Computed values

| formula | space group | method | result |
|---|---|---|---|
| Co8CN3 | C2/m | r2SCAN meta-GGA | cell volume (Z = 2) 215.0 Å³ |
| rhombohedral Li4AgF5 | R-3m, no. 166 | PET-MAD-S 1.6 (machine-learned potential) | cell volume (hexagonal axes, 30 atoms) 276.2 Å³; volume per atom 9.206 Å³ |
| trigonal NiCuIn | P3m1, no. 156 | WC | cell volume 87.24 Å³; number of formula units Z 2 |
| orthorhombic HfZrP2S2 | Imm2, no. 44 | DFT (PBEsol) | cell volume 206.9 Å³; number of formula units Z 2 |